DFT results

tetragonal Dy$_2$PdGeO$_6$ in P$\bar{4}$m2; r2SCAN; unit cell volume (Z = 4): 498.4 Å³
orthorhombic Ti$_2$Co$_3$Cu$_3$ in Fmmm; r2SCAN; unit cell volume: 374.5 Å³; number of formula units Z: 4